Simulation summary

r2SCAN run on rock-salt zinc sulphide in Fm-3m, -2.4% equibiaxial strain in (001) finished: density = 5.117 g/cm3, mean nearest-neighbour distance = 2.471 angstrom, distance from zinc to the closest atom in its first coordination shell = 2.471 angstrom, maximum first-shell Zn–neighbour separation r_max = 2.590 angstrom, strain component in the direction normal to (001) = 2.279 % [measured: unstrained ZnS (α, hexagonal, P63mc): density 3.98 g/cm³]
r2SCAN run on rock-salt TaC in Fm-3m, -0.8% biaxial strain in the (001) plane finished: density = 14.57 g/cm3, mean nearest-neighbour distance = 2.216 angstrom, distance from carbon to the closest atom in its first coordination shell = 2.216 angstrom, maximum first-shell C–neighbour separation r_max = 2.239 angstrom, strain component in the direction normal to (001) = 0.232 % [measured: unstrained TaC (cubic, Fm-3m): density 14.5 g/cm³ (293 K)]
r2SCAN run on Be2CuGaS4 in I-42m finished: density = 3.53 g/cm3, E_hull (compound itself excluded from the hull) = 27 meV/atom, atomization energy per atom = 4.21 eV atom⁻¹
r2SCAN run on Au3LiSn4 in P63mc finished: density = 9.71 g/cm3, E_hull (compound itself excluded from the hull) = -22 meV/atom, atomization energy per atom = 3.36 eV atom⁻¹, DOS at the Fermi level = 0.27 per eV per atom
r2SCAN run on FeGa3Tc2 in P4/mmm finished: density = 9.25 g/cm3, E_hull (compound itself excluded from the hull) = 199 meV/atom, atomization energy per atom = 4.32 eV atom⁻¹, DOS at the Fermi level = 0.83 per eV per atom
r2SCAN+rVV10 run on amorphous (In2O3)0.693(ZnO)0.246(Ga2O3)0.061 (remark: a learned potential made the glass) finished: density = 6.660 g/cm3, E-modulus = 106.104 GPa, average number of nearest neighbors per cation = 5.382, average distance between bonded atoms = 2.130 angstrom, E_form = -1.767 eV atom⁻¹
r2SCAN run on Co6Nb5Ta2 in R-3m finished: density = 10.5 g/cm3
r2SCAN run on AgO2Rh in P63/mmc finished: density = 7.90 g/cm3, E_hull (compound itself excluded from the hull) = 0 meV/atom, atomization energy per atom = 4.20 eV atom⁻¹
r2SCAN run on NiSn in P213, no spin finished: density = 9.17 g/cm3, atomization energy per atom = 3.91 eV atom⁻¹, DOS at the Fermi level = 0.31 per eV per atom
r2SCAN run on B2 rhodium aluminide, +1% equibiaxial strain in (110) finished: density = 8.069 g/cm3, mean nearest-neighbour distance = 2.575 angstrom, distance from aluminum to the closest atom in its first coordination shell = 2.575 angstrom, maximum first-shell Al–neighbour separation r_max = 2.605 angstrom, strain component in the direction normal to (110) = -0.748 % [measured: unstrained RhAl (Pm-3m): density 8.1 g/cm³ (X-ray)]
r2SCAN+rVV10 run on D022 niobium trialuminide finished: density = 4.60 g/cm3, E_hull (compound itself excluded from the hull) = -79 meV/atom, atomization energy per atom = 4.98 eV atom⁻¹, DOS at the Fermi level = 0.13 per eV per atom [measured: NbAl3 (DO22, I4/mmm): density 4.5 g/cm³ (approximate)]
r2SCAN+rVV10 run on amorphous Sb30P8Te62 (at.%) (remark: a learned potential made the glass) finished: density = 5.71 g/cm3
r2SCAN run on Ga2In3LiRh4 in Cmmm finished: density = 9.73 g/cm3, E_hull (compound itself excluded from the hull) = 88 meV/atom, atomization energy per atom = 4.15 eV atom⁻¹, DOS at the Fermi level = 0.30 per eV per atom
PBEsol run on C5Nb2Ta2Ti in R3m finished: density = 10.09 g/cm3, mean nearest-neighbour distance = 2.202 angstrom, cell length a = 3.128 angstrom, c lattice constant = 38.20 angstrom, mean distance between the niobium site and the 6 closest atoms = 2.224 angstrom
r2SCAN+rVV10 run on PbTe3 in P4/mmm finished: density = 7.40 g/cm3, E_hull (compound itself excluded from the hull) = 63 meV/atom, atomization energy per atom = 2.84 eV atom⁻¹, DOS at the Fermi level = 0.34 per eV per atom
r2SCAN+rVV10 run on Sn2Se3S in C2 finished: density = 4.70 g/cm3, E_hull (compound itself excluded from the hull) = 78 meV/atom, atomization energy per atom = 3.38 eV atom⁻¹
r2SCAN+rVV10 run on amorphous (SiO2)0.681(GeO2)0.272(P2O5)0.047 (remark: a learned potential made the glass) finished: density = 2.640 g/cm3, E-modulus = 62.298 GPa, average number of nearest neighbors per cation = 4.041, average distance between bonded atoms = 1.647 angstrom, E_form = -2.568 eV atom⁻¹
a learned potential run on amorphous (SiO2)0.704(Al2O3)0.235(TiO2)0.062 finished: density = 2.414 g/cm3, atomic density (N) = 70.904 atoms/nm³, coordination number averaged over all cations = 4.123
r2SCAN+rVV10 run on amorphous (ZrO2)0.701(La2O3)0.169(Al2O3)0.13 (remark: a learned potential made the glass) finished: density = 5.344 g/cm3, E-modulus = 115.682 GPa, average number of nearest neighbors per cation = 6.200, average distance between bonded atoms = 2.197 angstrom, E_form = -3.623 eV atom⁻¹
r2SCAN run on CaInIr in Pnma finished: density = 8.806 g/cm3, mean nearest-neighbour distance = 2.828 angstrom, cell length a = 7.258 angstrom, cell length b = 4.400 angstrom, c lattice constant = 8.197 angstrom, mean distance between the iridium site and the 9 closest atoms = 2.944 angstrom
r2SCAN+rVV10 run on AlIr2Nb2Te7 in Pmn21, ISPIN = 1 finished: density = 7.91 g/cm3, atomization energy per atom = 4.63 eV atom⁻¹, DOS at the Fermi level = 0.286 per eV per atom
r2SCAN run on Ba3HfNb4O15 in P4bm finished: density = 6.14 g/cm3, E_hull (compound itself excluded from the hull) = 25 meV/atom, atomization energy per atom = 6.73 eV atom⁻¹
r2SCAN run on F4La2Se in R-3m finished: density = 6.10 g/cm3, E_hull (compound itself excluded from the hull) = -16 meV/atom, atomization energy per atom = 6.01 eV atom⁻¹
PBEsol run on C6NbTa5 in C2/m finished: density = 13.51 g/cm3, E_hull (compound itself excluded from the hull) = 4 meV/atom, DOS at the Fermi level = 0.29 per eV per atom